First-principles data

Cs₃BiSe₃ [P2₁3] / r²SCAN+rVV10 / unit-cell volume (28 atoms): 1170 Å³
Ti₂Se [P6₃/mmc] / PET-OMAD-S (machine-learned potential) / unit cell volume (Z = 2): 101.2 Å³
Fr₂CsCuF₆ [Fm3̄m] / r2SCAN / unit cell volume: 834.7 Å³ / number of formula units Z: 4
LiSi₂P₃ [Imm2] / HSE06 / volume of the conventional unit cell (Z = 2): 226.4 Å³
ZrWS₂Te₂ [P3m1] / rev-vdW-DF2 / unit cell volume: 143.5 Å³ / number of formula units Z: 1
SnTa₂O₆ [C2/c] / r2SCAN / unit cell volume (36 atoms): 466.9 Å³ / volume per atom: 12.97 Å³
CdZn₄SeTe₄ [R3m] / PET-OMat-S (machine-learned potential) / volume of the unit cell (hexagonal axes, 30 atoms): 889.2 Å³
YZrPd2 [Amm2] / HSE06 / cell volume V: 163.6 Å³ / number of formula units Z: 2
SrCdO₂ [P4/mmm] / r²SCAN+D3(BJ)-ATM / unit cell volume (Z = 1): 59.73 Å³
Fe₁₀GaSn₅ [Immm] / PBEsol / unit-cell volume (32 atoms): 446.2 Å³ / volume per atom: 13.94 Å³
Sn₃GePb₃ [Cm] / r2SCAN / unit cell volume (28 atoms): 1010 Å³
MgCo [Fd3̄m] / r2SCAN / unit cell volume: 1463 Å³ / number of atoms in the cell: 96 / volume per atom: 15.24 Å³
EuNiGe3 [I4mm] / r2SCAN / unit cell volume: 183.7 Å³ / number of atoms in the cell: 10
BeZn₂SeS₂ [P3m1] / r2SCAN / unit cell volume (6 atoms): 113.3 Å³
NaAgB₂Te₄ [I422] / PET-OMat-S (machine-learned potential) / volume of the conventional unit cell (Z = 2): 384.4 Å³
Na₄NiO₃ [C2/m] / r²SCAN+U / unit cell volume (32 atoms): 448.6 Å³
InBF₄ [F4̄3m] / r²SCAN+rVV10 / volume of the unit cell: 381.6 Å³ / number of formula units Z: 4
Ni3Te4 [C2/m] / r2SCAN / cell volume: 285.3 Å³ / number of formula units Z: 2
Zr₂IrIn [P4/mmm] / r2SCAN / conventional cell volume (4 atoms): 79.48 Å³
Ni2PtFe3 [C2/m] / PBE / volume of the unit cell (Z = 2): 147.5 Å³
Mg₄Co₃PtSb₄ [P4̄3m] / PET-OMat-S (machine-learned potential) / unit cell volume: 231.9 Å³ / number of atoms in the cell: 12
SrPtAl [P6̄2m] / vdW-DF-cx / cell volume V: 192.8 Å³ / number of formula units Z: 3
Hf₂CuZn₃ [Pmm2] / r2SCAN / cell volume: 96.84 Å³ / number of formula units Z: 1
Sr₂Sb₂BiP [Imma] / PBEsol / unit cell volume (Z = 4): 757.7 Å³